Calculated properties

- Hf2Te (C2/m), at 300 K: r²SCAN cubic forces at classical thermal displacements percent of harmonic 16, four phonon percent of heat carrying phonons scattering 3, tunnelling percent of conductivity 3
- RhZn3 (Pmmn): r²SCAN states at the Fermi level 0.36 per eV per atom
- LaAu2Al3 (P6/mmm): r²SCAN volume 19.7 Å³/atom
- Sc3InCN (P-3m1): r²SCAN field gradient Vzz (N) 0.13 ×10²¹ V/m², field gradient's asymmetry (N) 0.00, quadrupole coupling size (N) 0.065 MHz, highest NQR line (N) 0.049 MHz
- melt-quenched amorphous 45.1Ga2O3-18.9In2O3-36.1ZnO (mol%): r2SCAN+rVV10 (remark: a learned potential made the glass) harmonic heat capacity (100 K) 0.199 J/(g K), harmonic heat capacity (150 K) 0.290 J/(g K), harmonic heat capacity (200 K) 0.359 J/(g K), harmonic heat capacity (250 K) 0.411 J/(g K), harmonic heat capacity (300 K) 0.450 J/(g K), harmonic heat capacity (400 K) 0.499 J/(g K)
- CaBi2O4 (C2/m): r²SCAN highest phonon frequency 576 cm-1, highest longitudinal phonon frequency at gamma 576 cm-1, mean phonon frequency 268 cm-1, Debye temperature of the mean phonon frequency 515 K, widest phonon gap 0 cm-1, zero point energy 49.9 meV/atom
- Sr4P2Te (Fd-3m), hole transport: r2SCAN with spin–orbit coupling Seebeck coefficient at 600 K (doping 1e+18 per cm³) 769 μV/K, Seebeck coefficient at 600 K (doping 1e+19 per cm³) 570 μV/K, Seebeck coefficient at 600 K (doping 1e+20 per cm³) 372 μV/K, Seebeck coefficient at 600 K (doping 1e+21 per cm³) 173 μV/K
- (100)-oriented orthorhombic CaH2 surface, terminated by H over H and Ca, from the bulk band edges: HSE surface ionization energy 5.89 eV
- β-Si3N4, (C_Si + Al_Si) complex: HSE (remark: the host may rearrange around Al_Si–C_Si(+1)) net spin moment (charge +1) 2 μB
- ordered W0.25Mo0.75P1.5As0.5 (Cm), Sn_P (site 2 of 6), 1 out of 18: r2SCAN+SOC density of states within about 0.4 eV of the Fermi level 0.222 states/eV per atom
- Cs2RbErO3 (C2/m): a thermal average over PBEsol's bands (fitted to HSE06's) electrons' conductivity mass on HSE06's bands 0.462 mₑ
- vysotskite (PdS) (P4_2/m): rVV10 energy of formation -0.39 eV/atom; vs experimental value: formation enthalpy = -18 kcal/mol (298 K)